First-principles data

formula, symmetry, case, theory, remark, result
SrScO(AsO4), C2/c, holes, r2SCAN+SOC, -, thermopower at 900 K for a doping level of 1e+18 cm⁻³ 774 uV/K; thermopower at 900 K for a doping level of 1e+19 cm⁻³ 575 uV/K; thermopower at 900 K for a doping level of 1e+20 cm⁻³ 376 uV/K; thermopower at 900 K for a doping level of 1e+21 cm⁻³ 174 uV/K
Cs3HSe2O8 phase III, -, electrons, HSE06+SOC, -, thermopower at 900 K for a doping level of 1e+18 cm⁻³ -551 uV/K; thermopower at 900 K for a doping level of 1e+19 cm⁻³ -354 uV/K; thermopower at 900 K for a doping level of 1e+20 cm⁻³ -170 uV/K
MgB2O4 (magnesium metaborate), "C2/c, No. 15", electrons, HSE06+SOC, -, thermopower at 900 K for a doping level of 1e+18 cm⁻³ -572 uV/K; thermopower at 900 K for a doping level of 1e+19 cm⁻³ -375 uV/K; thermopower at 900 K for a doping level of 1e+20 cm⁻³ -189 uV/K; thermopower at 900 K for a doping level of 1e+21 cm⁻³ -65 uV/K
ZnHgTe2, "Pmn2_1, No. 31", electrons, r2SCAN+SOC, "The undoped crystal's own electrons and holes change the coefficient by 10 μV/K or more up to 10¹⁸ per cm³ at 900 K, and the second set's often at heavier doping and lower temperature too. Those values hang on the gap, and on giving electrons and holes the same relaxation time. r2SCAN usually makes a gap too narrow. HSE06 gives these bands a gap of 0.69 eV", thermopower at 900 K for a doping level of 1e+18 cm⁻³ -171 uV/K; thermopower at 900 K for a doping level of 1e+19 cm⁻³ -124 uV/K
chalcopyrite LiGaTe2, I-42d, electrons, HSE06+SOC, -, thermopower at 900 K for a doping level of 1e+18 cm⁻³ -738 uV/K; thermopower at 900 K for a doping level of 1e+19 cm⁻³ -540 uV/K; thermopower at 900 K for a doping level of 1e+20 cm⁻³ -344 uV/K; thermopower at 900 K for a doping level of 1e+21 cm⁻³ -161 uV/K
Tm2O2CN2, "P-3m1, No. 164", holes, r2SCAN+SOC, -, thermopower at 900 K for a doping level of 1e+18 cm⁻³ 833 uV/K; thermopower at 900 K for a doping level of 1e+19 cm⁻³ 635 uV/K; thermopower at 900 K for a doping level of 1e+20 cm⁻³ 437 uV/K; thermopower at 900 K for a doping level of 1e+21 cm⁻³ 240 uV/K
Mo2CuSbO8, "C2/c, No. 15", holes, r2SCAN+SOC, "The undoped crystal's own electrons and holes change the coefficient by 10 μV/K or more up to 10¹⁹ per cm³ at 600 K and up to 10²⁰ at 900 K, and the second set's often at heavier doping and lower temperature too. Those values, of which some even have their sign reversed, hang on the gap, and on giving electrons and holes the same relaxation time. r2SCAN usually makes a gap too narrow. HSE06 gives these bands a gap of 1.51 eV; The holes are so heavy that they may hop rather than move in bands, which the calculation assumes", thermopower at 900 K for a doping level of 1e+18 cm⁻³ -379 uV/K; thermopower at 900 K for a doping level of 1e+19 cm⁻³ -338 uV/K; thermopower at 900 K for a doping level of 1e+20 cm⁻³ 166 uV/K; thermopower at 900 K for a doping level of 1e+21 cm⁻³ 215 uV/K
BiLuO3, "Pnma, No. 62", holes, r2SCAN+SOC, -, thermopower at 900 K for a doping level of 1e+18 cm⁻³ 746 uV/K; thermopower at 900 K for a doping level of 1e+19 cm⁻³ 548 uV/K; thermopower at 900 K for a doping level of 1e+20 cm⁻³ 352 uV/K; thermopower at 900 K for a doping level of 1e+21 cm⁻³ 171 uV/K
IrTbSi3, "I4mm, No. 107", holes, HSE06, -, thermopower at 900 K for a doping level of 1e+18 cm⁻³ 5 uV/K; thermopower at 900 K for a doping level of 1e+19 cm⁻³ 5 uV/K; thermopower at 900 K for a doping level of 1e+20 cm⁻³ 5 uV/K; thermopower at 900 K for a doping level of 1e+21 cm⁻³ 5 uV/K
VLiCs2O4, "Cmc2_1, No. 36", holes, HSE06+SOC, "The holes are so heavy that they may hop rather than move in bands, which the calculation assumes", thermopower at 900 K for a doping level of 1e+18 cm⁻³ 855 uV/K; thermopower at 900 K for a doping level of 1e+19 cm⁻³ 656 uV/K; thermopower at 900 K for a doping level of 1e+20 cm⁻³ 458 uV/K; thermopower at 900 K for a doping level of 1e+21 cm⁻³ 260 uV/K
GeAsSe, "Pnna, No. 52", holes, r2SCAN+SOC, -, thermopower at 900 K for a doping level of 1e+18 cm⁻³ 775 uV/K; thermopower at 900 K for a doping level of 1e+19 cm⁻³ 576 uV/K; thermopower at 900 K for a doping level of 1e+20 cm⁻³ 378 uV/K; thermopower at 900 K for a doping level of 1e+21 cm⁻³ 178 uV/K
NaMgF3, Cmcm, holes, HSE06+SOC, -, thermopower at 900 K for a doping level of 1e+18 cm⁻³ 929 uV/K; thermopower at 900 K for a doping level of 1e+19 cm⁻³ 730 uV/K; thermopower at 900 K for a doping level of 1e+20 cm⁻³ 532 uV/K; thermopower at 900 K for a doping level of 1e+21 cm⁻³ 335 uV/K
InAgTeSe, "Cc, No. 9", holes, HSE06+SOC, -, thermopower at 900 K for a doping level of 1e+18 cm⁻³ 549 uV/K; thermopower at 900 K for a doping level of 1e+19 cm⁻³ 436 uV/K; thermopower at 900 K for a doping level of 1e+20 cm⁻³ 251 uV/K; thermopower at 900 K for a doping level of 1e+21 cm⁻³ 107 uV/K
Al2SnO(BO3)2, R32, electrons, r2SCAN+SOC, -, thermopower at 900 K for a doping level of 1e+18 cm⁻³ -789 uV/K; thermopower at 900 K for a doping level of 1e+19 cm⁻³ -590 uV/K; thermopower at 900 K for a doping level of 1e+20 cm⁻³ -392 uV/K; thermopower at 900 K for a doping level of 1e+21 cm⁻³ -192 uV/K
SiP2Se6, "R3, No. 146", electrons, HSE06+SOC, -, thermopower at 900 K for a doping level of 1e+18 cm⁻³ -507 uV/K; thermopower at 900 K for a doping level of 1e+19 cm⁻³ -316 uV/K; thermopower at 900 K for a doping level of 1e+20 cm⁻³ -169 uV/K; thermopower at 900 K for a doping level of 1e+21 cm⁻³ -111 uV/K
BiAlPd2Zr2, "I-42d, No. 122", holes, r2SCAN+SOC, "The undoped crystal's own electrons and holes change the coefficient by 10 μV/K or more up to 10¹⁹ per cm³ at 600 K and up to 10²⁰ at 900 K, and the second set's often at heavier doping and lower temperature too. Those values, of which some even have their sign reversed, hang on the gap, and on giving electrons and holes the same relaxation time. HSE06 gives these bands a gap of 0.68 eV", thermopower at 900 K for a doping level of 1e+18 cm⁻³ -191 uV/K; thermopower at 900 K for a doping level of 1e+19 cm⁻³ -27 uV/K; thermopower at 900 K for a doping level of 1e+20 cm⁻³ 358 uV/K; thermopower at 900 K for a doping level of 1e+21 cm⁻³ 198 uV/K
RbLi2(BH4)3, P6222, electrons, r2SCAN+SOC, -, thermopower at 900 K for a doping level of 1e+18 cm⁻³ -556 uV/K; thermopower at 900 K for a doping level of 1e+19 cm⁻³ -359 uV/K; thermopower at 900 K for a doping level of 1e+20 cm⁻³ -175 uV/K; thermopower at 900 K for a doping level of 1e+21 cm⁻³ -60 uV/K
SnHgTl2Se4, "I-42m, No. 121", electrons, r2SCAN+SOC, "The undoped crystal's own electrons and holes change the coefficient by 10 μV/K or more up to 10¹⁸ per cm³ at 900 K, and the second set's often at heavier doping and lower temperature too. Those values hang on the gap, and on giving electrons and holes the same relaxation time. r2SCAN usually makes a gap too narrow. HSE06 gives these bands a gap of 0.91 eV", thermopower at 900 K for a doping level of 1e+18 cm⁻³ -395 uV/K; thermopower at 900 K for a doping level of 1e+19 cm⁻³ -454 uV/K; thermopower at 900 K for a doping level of 1e+20 cm⁻³ -266 uV/K; thermopower at 900 K for a doping level of 1e+21 cm⁻³ -96 uV/K
TlBiTe2 (thallium bismuth telluride), "R-3m, No. 166", electrons, HSE06+SOC, -, thermopower at 900 K for a doping level of 1e+18 cm⁻³ -7 uV/K; thermopower at 900 K for a doping level of 1e+19 cm⁻³ -46 uV/K; thermopower at 900 K for a doping level of 1e+20 cm⁻³ -158 uV/K; thermopower at 900 K for a doping level of 1e+21 cm⁻³ -78 uV/K
Cu4Na2S3, "C2/m, No. 12", holes, r2SCAN+SOC, "The undoped crystal's own electrons and holes change the coefficient by 10 μV/K or more up to 10¹⁹ per cm³ at 300 K, up to 10²⁰ at 600 K and up to 10²⁰ at 900 K, and the second set's often at heavier doping and lower temperature too. Those values hang on the gap, and on giving electrons and holes the same relaxation time. r2SCAN usually makes a gap too narrow. HSE06 gives these bands a gap of 0.78 eV", thermopower at 900 K for a doping level of 1e+18 cm⁻³ 59 uV/K; thermopower at 900 K for a doping level of 1e+19 cm⁻³ 78 uV/K; thermopower at 900 K for a doping level of 1e+20 cm⁻³ 174 uV/K; thermopower at 900 K for a doping level of 1e+21 cm⁻³ 81 uV/K
Bi4GeS7, "Cm, No. 8", holes, r2SCAN+SOC, "The undoped crystal's own electrons and holes change the coefficient by 10 μV/K or more up to 10¹⁹ per cm³ at 600 K and up to 10²⁰ at 900 K, and the second set's often at heavier doping and lower temperature too. Those values, of which some even have their sign reversed, hang on the gap, and on giving electrons and holes the same relaxation time. r2SCAN usually makes a gap too narrow. HSE06 gives these bands a gap of 0.56 eV", thermopower at 900 K for a doping level of 1e+18 cm⁻³ -121 uV/K; thermopower at 900 K for a doping level of 1e+19 cm⁻³ -58 uV/K; thermopower at 900 K for a doping level of 1e+20 cm⁻³ 256 uV/K; thermopower at 900 K for a doping level of 1e+21 cm⁻³ 122 uV/K
CaSr2AsN, "Imma, No. 74", electrons, r2SCAN+SOC, "The undoped crystal's own electrons and holes change the coefficient by 10 μV/K or more up to 10¹⁸ per cm³ at 900 K, and the second set's often at heavier doping and lower temperature too. Those values hang on the gap, and on giving electrons and holes the same relaxation time. r2SCAN usually makes a gap too narrow. HSE06 gives these bands a gap of 1.09 eV", thermopower at 900 K for a doping level of 1e+18 cm⁻³ -404 uV/K; thermopower at 900 K for a doping level of 1e+19 cm⁻³ -299 uV/K; thermopower at 900 K for a doping level of 1e+20 cm⁻³ -148 uV/K
orthorhombic copper germanium selenide, "Imm2, No. 44", electrons, r2SCAN+SOC, "The undoped crystal's own electrons and holes change the coefficient by 10 μV/K or more up to 10²⁰ per cm³ at 300 K, up to 10²⁰ at 600 K and up to 10²¹ at 900 K, and the second set's often at heavier doping and lower temperature too. Those values, of which some even have their sign reversed, hang on the overlap, and on giving electrons and holes the same relaxation time. r2SCAN can close a real gap", thermopower at 900 K for a doping level of 1e+18 cm⁻³ -12 uV/K; thermopower at 900 K for a doping level of 1e+19 cm⁻³ -13 uV/K; thermopower at 900 K for a doping level of 1e+20 cm⁻³ -21 uV/K; thermopower at 900 K for a doping level of 1e+21 cm⁻³ -53 uV/K
C11H8Cl2N2OZn, "C2/c, No. 15", holes, r2SCAN+SOC, -, thermopower at 900 K for a doping level of 1e+18 cm⁻³ 720 uV/K; thermopower at 900 K for a doping level of 1e+19 cm⁻³ 522 uV/K; thermopower at 900 K for a doping level of 1e+20 cm⁻³ 323 uV/K; thermopower at 900 K for a doping level of 1e+21 cm⁻³ 117 uV/K
GaSc3O6, "Cmc2_1, No. 36", holes, HSE06+SOC, -, thermopower at 900 K for a doping level of 1e+18 cm⁻³ 794 uV/K; thermopower at 900 K for a doping level of 1e+19 cm⁻³ 596 uV/K; thermopower at 900 K for a doping level of 1e+20 cm⁻³ 400 uV/K; thermopower at 900 K for a doping level of 1e+21 cm⁻³ 219 uV/K
Mo2ZnO7, "P2_1, No. 4", holes, r2SCAN+SOC, -, thermopower at 900 K for a doping level of 1e+18 cm⁻³ 778 uV/K; thermopower at 900 K for a doping level of 1e+19 cm⁻³ 579 uV/K; thermopower at 900 K for a doping level of 1e+20 cm⁻³ 380 uV/K; thermopower at 900 K for a doping level of 1e+21 cm⁻³ 178 uV/K
KLiSO4 (lithium potassium sulfate), "P31c, No. 159", electrons, HSE06+SOC, -, thermopower at 900 K for a doping level of 1e+18 cm⁻³ -570 uV/K; thermopower at 900 K for a doping level of 1e+19 cm⁻³ -373 uV/K; thermopower at 900 K for a doping level of 1e+20 cm⁻³ -186 uV/K
Sb2Te5, "C2/m, No. 12", holes, r2SCAN+SOC, "The undoped crystal's own electrons and holes change the coefficient by 10 μV/K or more up to 10¹⁹ per cm³ at 600 K and up to 10¹⁹ at 900 K, and the second set's often at heavier doping and lower temperature too. Those values, of which some even have their sign reversed, hang on the gap, and on giving electrons and holes the same relaxation time. r2SCAN usually makes a gap too narrow. HSE06 gives these bands a gap of 0.49 eV", thermopower at 900 K for a doping level of 1e+18 cm⁻³ -82 uV/K; thermopower at 900 K for a doping level of 1e+19 cm⁻³ 66 uV/K; thermopower at 900 K for a doping level of 1e+20 cm⁻³ 196 uV/K; thermopower at 900 K for a doping level of 1e+21 cm⁻³ 69 uV/K
TiHf7O16, "P-1, No. 2", electrons, r2SCAN+SOC, "The electrons are so heavy that they may hop rather than move in bands, which the calculation assumes", thermopower at 900 K for a doping level of 1e+18 cm⁻³ -794 uV/K; thermopower at 900 K for a doping level of 1e+19 cm⁻³ -595 uV/K; thermopower at 900 K for a doping level of 1e+20 cm⁻³ -396 uV/K; thermopower at 900 K for a doping level of 1e+21 cm⁻³ -195 uV/K
AlTl2F5, "Cmcm, No. 63", holes, r2SCAN+SOC, -, thermopower at 900 K for a doping level of 1e+18 cm⁻³ 709 uV/K; thermopower at 900 K for a doping level of 1e+19 cm⁻³ 511 uV/K; thermopower at 900 K for a doping level of 1e+20 cm⁻³ 317 uV/K; thermopower at 900 K for a doping level of 1e+21 cm⁻³ 153 uV/K
Sn2SiF8, C2/m, electrons, HSE06+SOC, -, thermopower at 900 K for a doping level of 1e+18 cm⁻³ -759 uV/K; thermopower at 900 K for a doping level of 1e+19 cm⁻³ -560 uV/K; thermopower at 900 K for a doping level of 1e+20 cm⁻³ -362 uV/K; thermopower at 900 K for a doping level of 1e+21 cm⁻³ -160 uV/K
Ca2MgTeO6, P21/c, electrons, r2SCAN+SOC, -, thermopower at 900 K for a doping level of 1e+18 cm⁻³ -570 uV/K; thermopower at 900 K for a doping level of 1e+19 cm⁻³ -373 uV/K; thermopower at 900 K for a doping level of 1e+20 cm⁻³ -187 uV/K; thermopower at 900 K for a doping level of 1e+21 cm⁻³ -57 uV/K